crystal	space group	theory	incompressibility [GPa]
C8H12BrN3O3S	P21	r2SCAN+rVV10	18
BaNiSn2Ge	No. 107	r2SCAN meta-GGA	67
LiMgSn	No. 216	r2SCAN meta-GGA	34
Cs2BaOsO6	No. 225	r2SCAN meta-GGA	70